## Hf3Sn (I4/mmm)
DFT (r2SCAN) results
absorptive part of the interband relative permittivity at 3 eV: 15
absorptive part of the interband relative permittivity at 5 eV: 9.1

## orthorhombic Cr₂TaNbC₄ (Imma), Imma-type order, 62% pairs of dissimilar atoms
DFT (LDA) results
remark: not the ground state; doubtful: it includes the strain energy of another functional's geometry
formation enthalpy: -0.1 eV per atom

## orthorhombic SrMnBr₄ (Cccm)
r²SCAN+U+rVV10 results
n-type DOS effective mass: 3.3 mₑ
effective density of states in the conduction band at 300 K: 1.5e+20 cm⁻³
energy separation to the next conduction band of the same spin: 0.13 eV
hole effective mass: 1.6 mₑ
effective hole mass for density of states calculations: 5.4 mₑ
effective valence band density of states (300 K): 3.2e+20 cm⁻³

## monoclinic InAl₄Sb₅ (Cm)
OFR2 results
directionally averaged hole effective mass (harmonic mean): 0.195 mₑ

## orthorhombic AuGeS (Amm2)
DFT (r2SCAN) results
mean atoms-in-molecules (AIM) charge on Au: -0.18 e
mean atoms-in-molecules (AIM) charge on Ge: 0.90 e
mean atoms-in-molecules (AIM) charge on S: -0.71 e

## orthorhombic Y₃CSb (Cmmm)
DFT (r2SCAN) results
E_F-referenced center of mass of the occupied Sb 5p partial DOS: -3.29 eV

## VPd3Au12 (P4/mmm), neutral V interstitial, 32-atom cell
DFT (r2SCAN) results
remark: doubtful: the pseudopotential, basis or grid may have caused an error
largest displacement of a host atom: 0.669 Å

## tetragonal ZrNi₂P₂ (I4/mmm)
DFT (r2SCAN) results
slope of ω(P) for the highest-energy phonon: 7.0 cm-1/GPa
Grüneisen parameter γ_i of the highest-wavenumber mode: 2.92
minimum mode Grüneisen parameter γ_min (ω ≥ 50 cm-1): 1.97
modulus of volume elasticity: 188 GPa